Simulation summary

Ge3SSe2 (space group Immm) | PET-OMat-S (machine-learned potential) | cell volume V 262.7 Å³ | number of formula units Z 2 | volume per atom 21.89 Å³